Simulation summary

[DFT (r2SCAN)] Ba₄Fe₂S₄I₅ in No. 87: MCIA on diamond(001) (strain ≤ 2%) = 51 Å²